[r2SCAN+U (on a learned potential's structures, which DFT didn't relax again where its forces were small, with any size correction from that potential's own relaxations)] Mg4NiO5 [Fdd2], ion: O, by: vacancy, directions: 1 (remark: here with no correction for the supercell's size): Em(V_O) along the lowest-barrier path = 0.53 eV